Computed values

Calculations on PdSeO4 (space group C2/c) (uniaxial strain ∥ [100]: +3.6%) with HSE06+BSE yield an energy of the lowest bright exciton of 2.864 eV.